First-principles data

Ba2NiGe (Cm)
functional: PBEsol+DMFT
largest screened d-shell local moment in the paramagnetic phase: 0.060 Bohr magnetons
largest instantaneous d-shell magnetic moment: 0.932 Bohr magnetons
mass enhancement m*/m: 1.110